Simulation summary

Rh6PdCu (C2/m), C2/m configuration, 83% heteroatomic pairs | PET-OMAD-S (machine-learned potential) | energy relative to the C2/m order with 50% unlike pairs: -1.326 meV/atom
MgPt5Pd2 (I4/mmm) | HSE06 (remark: doubtful: it includes the strain energy of another functional's geometry) | energy of formation: -0.39 eV/atom
CdSnSbAs (Cc), absolute temperature 300 K | r2SCAN+rVV10 | lattice thermal conductivity within one 100 nm grain (a): 2.3 W/(m K) | lattice thermal conductivity within one 100 nm grain (b): 2.2 W/(m K) | lattice thermal conductivity within one 100 nm grain (c): 2.1 W/(m K)
TlSr2Al2F11 (I4/mmm) | r2SCAN | field gradient Vzz (Al): 0.71 ×10²¹ V/m² | field gradient's asymmetry (Al): 0.00 | quadrupole coupling size (Al): 2.53 MHz | highest NQR line (Al): 0.758 MHz
CaPuO2(SeO3)2 (P-1) | r2SCAN shifted to the HSE06 gap | refractive index at long wavelengths: 1.92 | electronic permittivity: 3.69 | refractive index at 589 nm: 2.00 | birefringence at long wavelengths: 0.106 | birefringence at 589 nm: 0.128 | onset of direct absorption at 1 per μm: 2.59 eV
Sr3Ag2Al9 (Immm) | r2SCAN | permittivity at 633 nm (ε1): -3.8 | permittivity at 633 nm (ε2): 27
CaFeIrGe2 (C2) | PBEsol+DMFT | largest lasting moment of a d shell in the paramagnet: 1.642 μB | largest instantaneous moment of a d shell: 2.239 μB | mass enhancement of the quasiparticles: 2.711
HoLu2N3 (P-3m1) | r2SCAN | mean electron mass: 0.18 m_e
Sr5Al2Si7 (C2/m) | r2SCAN (remark: metallic, and in good metals electrons carry most of the heat) | bulk over shear modulus: 1.47 | longitudinal sound speed: 5.37 km/s | transverse sound speed: 3.21 km/s | mean sound speed: 3.55 km/s | Debye temperature: 362 K | minimum lattice thermal conductivity: 0.77 W/(m K)
γ-Ca2GeO4(101) covered by zircon-type HfSiO4(100) | r2SCAN+rVV10 with HSE06 band edges | valence offset (film less substrate): -0.35 eV | conduction offset (film less substrate): 1.48 eV
B13C2 (R-3m) | r2SCAN | mean Bader basin volume (B): 6.4 Å³ | mean Bader basin volume (C): 14.1 Å³
SnSbTe3 (P2_1/m) | r2SCAN+rVV10 | colour CIELAB (L*): 80 | colour CIELAB (a*): -1 | colour CIELAB (b*): -6 | colour CIELAB (C*): 6
Au3AlSn2 (Pm) | r2SCAN | field gradient Vzz (Al): 1.78 ×10²¹ V/m² | field gradient's asymmetry (Al): 0.43 | quadrupole coupling size (Al): 6.32 MHz | highest NQR line (Al): 1.83 MHz
Ti3Co4Ag (R-3m) | PET-OMat-S (machine-learned potential) (remark: without LO-TO splitting) | top optical phonon: 289 cm-1
diamond cubic Si (Fd-3m), defect pair of a substitutional phosphorus dopant and a substitutional bismuth dopant (P_Si–Bi_Si) | HSE06 (remark: shallow levels aren't counted) | highest stable charge: 2 e | lowest stable charge: 0 e
C14H10ClNO3S (P-1) | r2SCAN+rVV10 | volume: 10.4 Å³/atom
monoclinic ZrO2, gallium at the zirconium position (Ga_Zr) | PBE0 | transition level above valence band (0/-1): 1.17 eV
Hf4TiN4 (I4/m) | PBEsol | energy of formation: -1.71 eV/atom
C12H9ClMnN8 (P-1) | r2SCAN+rVV10 | electron mass (at 9° from [11−1]): 3.8 m_e | electron mass (at 25° from a): 20 m_e
LaMgAgIn (F-43m) | r2SCAN | energy of formation: -0.41 eV/atom
Ba12Ga7O (R-3) | r2SCAN | states at the Fermi level per eV per atom of its element (Ba 5d): 0.24 | states at the Fermi level per eV per atom of its element (Ga 4s): 0.011 | states at the Fermi level per eV per atom of its element (Ga 4p): 0.50 | states at the Fermi level per eV per atom of its element (O 2p): 0.011
SrCu2F8 (C2/m) | r2SCAN+rVV10 shifted to the HSE06 gap | onset of direct absorption at 1 per μm: 3.70 eV | calculated onset above band gap: 0.23 eV | onset of direct absorption at 10 per μm: 4.82 eV | direct absorption at 589 nm: 0.00 per μm | efficiency of an ideal solar cell 0.5 μm thick by direct absorption: 0.5 %
Ti4V2Mo5 (P-1) | r2SCAN | mean Bader basin volume (Ti): 11.3 Å³ | mean Bader basin volume (V): 14.1 Å³ | mean Bader basin volume (Mo): 19.3 Å³
K2MgI2Br2 (C2/m) | r2SCAN+rVV10 shifted to the HSE06 gap | refractive index at 589 nm (nearly perpendicular to the bc plane): 1.82 | refractive index at 589 nm (at 7° from c): 1.86 | refractive index at 589 nm (along b): 1.87
ZnInGaSeS3 (P1) | r2SCAN | strongest infrared line: 298 cm-1 | strongest infrared line's intensity: 520 km/mol | total infrared intensity: 1977 km/mol | highest polar longitudinal frequency: 369 cm-1
Li3Y3Pd2PtSi3 (Imm2) | r2SCAN (remark: doubtful) | mean electron mass: 0.74 m_e
Co4FeRu3 (Im-3m) | r2SCAN | net moment: 2.12 μB/atom
C4H14CdCl4N2 (P2_1/c), (001) slab, HCl-terminated, with H beneath, from the bulk band edges | r2SCAN+rVV10 | surface ionization energy: 7.35 eV
Ag4TiGeSe2Te4 (Cm) | HSE06 | calculated band gap: 0.64 eV
Hf3Pd2CuZn3 (P-62m) | r2SCAN | states at the Fermi level per eV per atom of its element (Hf 5d): 1.18 | states at the Fermi level per eV per atom of its element (Pd 4d): 0.17 | states at the Fermi level per eV per atom of its element (Cu 3d): 0.13 | states at the Fermi level per eV per atom of its element (Zn 3d): 0.014
Ag2PdSnF8 (P-1), holes | HSE06 + spin-orbit coupling (remark: The holes are so heavy that they may hop rather than move in bands, which the calculation assumes) | Seebeck coefficient at 300 K (doping 1e+18 per cm³): 764 μV/K | Seebeck coefficient at 300 K (doping 1e+19 per cm³): 566 μV/K | Seebeck coefficient at 300 K (doping 1e+20 per cm³): 368 μV/K | Seebeck coefficient at 300 K (doping 1e+21 per cm³): 171 μV/K
Ca2Al2S5 (C2/c) | HSE06 | net moment: 0.00 μB/atom